DFT results

compound  symmetry  system  functional  remark  result  expt.
ZnY₂O₄  C2/m, No. 12  N-on-O substitution, site 4i at 0.25 0 0.37  r2SCAN with HSE06 band edges  -  unpaired electrons (charge +2) 1; unpaired electrons (charge +1) 0.00; unpaired electrons (charge 0) 1; unpaired electrons (charge -1) 0.00  -
Ga₂Mg₂SrN₄  Cm, No. 8  -  r²SCAN  -  static dielectric constant 15.9  -
Rh₂VNb  P4/mmm, No. 123  -  r2SCAN + spin-orbit coupling  -  orbital moments (spins along a, V) 0.001 μB  -
K₄GeO₄ (potassium orthogermanate)  P1̄, No. 2  -  r²SCAN  -  rms displacement along one axis at 298 K (K) 0.143 Å; rms displacement along one axis at 298 K (Ge) 0.103 Å; rms displacement along one axis at 298 K (O) 0.137 Å  -
NbAl₂LiO₆  R3, No. 146  -  GGA-PBEsol  -  elastic constant C13 77.91 GPa; elastic constant C33 272.0 GPa; elastic constant C44 72.91 GPa; Poisson's ratio (Hill average) 0.283; longitudinal speed of sound in a polycrystal 7.959 km/s; transverse speed of sound in a polycrystal 4.381 km/s  -
AlNa₂RbF₆  P2₁/c, No. 14  -  r²SCAN  -  mean Bader charge (Rb) 0.91 e; mean Bader charge (Na) 0.91 e; mean Bader charge (Al) 2.63 e; mean Bader charge (F) -0.89 e  -
Zn2SiO4  Cmc21  -  GGA-PBEsol  -  mean electronic relative permittivity 4.398; long-wavelength refractive index (mean over directions) 2.097  Zn2SiO4 (willemite, R-3): refractive index = 1.69 (at 589 nm, single value)
PuPt4Ag  F-43m  -  r²SCAN  -  sizes of spin moments (with spin-orbit coupling, Pu) 4.39 μB  -
MgSr₂As₂  Cmc2₁, No. 36  at 300 K  r2SCAN+rVV10  -  cubic forces at classical thermal displacements percent of harmonic 17; four phonon percent of heat carrying phonons scattering 5; tunnelling percent of conductivity 4  -
TiPd2Pt9  P4/mmm  -  r²SCAN  -  reflectance (450 nm) 65 %; reflectance (550 nm) 71 %; reflectance (633 nm) 73 %; reflectance (650 nm) 73 %  -
ZnCdMgAs₂  I4₁/acd, No. 142  -  Boltzmann equation in r2SCAN+rVV10  -  share of the lattice thermal conductivity that is tunnelling between modes in r2SCAN with dispersion forces at 300 K 40 %; ratio of the best direction's lattice thermal conductivity to the worst's at 300 K by the Boltzmann equation in r2SCAN 1.17; lattice thermal conductivity in its worst direction at 300 K by the Boltzmann equation in r2SCAN 0.76 W/(m K); mean width of the phonons, as a share of their frequency, in r2SCAN with dispersion forces at 300 K 5.7 %; mean lattice thermal conductivity at 300 K by the Boltzmann equation in r2SCAN 0.84 W/(m K)  -
double perovskite NbLuCa₂O₆  -  -  r²SCAN  -  vibrational free energy (50 K) 60 meV/atom; vibrational free energy (100 K) 58 meV/atom; vibrational free energy (200 K) 48 meV/atom; vibrational free energy (298 K) 30 meV/atom; vibrational free energy (600 K) -62 meV/atom; vibrational free energy (1000 K) -241 meV/atom  -
C substituting for Si at the TiSi(111)/Si(001) interface  -  0.56×10¹⁴ per cm²  r²SCAN  another sort of site lies lower; an idealized interface; this method failed its lab check  segregation energy (from the interior of Si) -0.99 eV; segregation energy (from the interior of TiSi) -1.60 eV; shift of the electron barrier (doped less clean) 0.01 eV  -
PdSrO₃  C222₁, No. 20  -  r²SCAN  -  volume 13.0 Å³/atom  -
WNbHf₂C₄  P6₃/mmc, No. 194  Cu in dilute solid solution  r²SCAN  -  heat of solution of Cu 3.08 eV; heat of solution of Cu at saturation 3.08 eV; change of volume by one atom of Cu 9.7 Å³; excess of the heat at saturation over that from the element 0.00 eV  -
SnOs  P2₁3, No. 198  -  r²SCAN  -  density 14.74 g/cm³; energy above competing phases 457 meV/atom; cohesive energy 5.23 eV/atom  -
RhPt7B3  Cm  -  r²SCAN  -  electrons per atom (filled shells, Rh 4d) 8.2; band centre from the Fermi level (filled shells, Rh 4d) -2.94 eV; electrons per atom (filled shells, Pt 5d) 8.9; band centre from the Fermi level (filled shells, Pt 5d) -3.56 eV; electrons per atom (filled shells, B 2p) 2.5; band centre from the Fermi level (filled shells, B 2p) -5.42 eV  -
AlCu₃Ti₂  P6₃/mmc, No. 194  -  GGA-PBEsol  -  density of states within about 0.4 eV of the Fermi level 0.914 states/eV per atom; spin polarisation near the Fermi level 20.49 %; shear modulus (Hill average) 71.54 GPa; Young's modulus (Hill average) 184.0 GPa; elastic constant C11 249.7 GPa; elastic constant C12 94.53 GPa  -
Pt₄Ba₂Ge₃As  P4̄m2, No. 115  -  r²SCAN  -  mean Bader charge (Ba) 1.31 e; mean Bader charge (Pt) -0.87 e; mean Bader charge (Ge) 0.30 e; mean Bader charge (As) -0.06 e  -
ordered In₀.₇₅Al₀.₂₅As  P4̄3m, No. 215  -  r2SCAN+rVV10 and r2SCAN  -  electron Frohlich coupling 0.087; electron polaron binding 2.7 meV; electron polaron mass 0.053 m_e; hole Frohlich coupling 0.287; hole polaron binding 8.8 meV  -
InPdTb  P6̄2m, No. 189  (101̄0) face, terminated by half a layer of InPdTb, with In beneath  r²SCAN  -  work function 3.85 eV  -
ordered Cd₀.₂₅Zn₀.₇₅Se  P4̄m2, No. 115  missing Cd atom  HSE06  further charges may be stable  transition level above valence band (+2/0) 0.41 eV; transition level below conduction band (+2/0) 1.70 eV; transition level above valence band (0/-1) 0.48 eV; transition level below conduction band (0/-1) 1.63 eV; transition level above valence band (-1/-2) 0.73 eV; transition level below conduction band (-1/-2) 1.38 eV  -
Pt₃CaP  I4mm, No. 107  -  GGA-PBEsol  -  lowest optical phonon at the zone centre (negative if imaginary) 93.00 cm⁻¹; resistivity from phonons at 300 K (in the basal plane) 57.38 μΩ cm; resistivity from phonons at 300 K (along c) 29.93 μΩ cm; electron-phonon coupling constant λ 0.537; electrons' mean free path at 300 K 3.482 nm  -
AgZn2InSe4  I-4  light: sun, lifetime: 1, gap: HSE06, bands: semilocal, shift: -0.25  HSE06, with r2SCAN's spin-orbit correction and a shift set by hand  with an input set by hand  calculated band gap in the cell 1.11 eV  -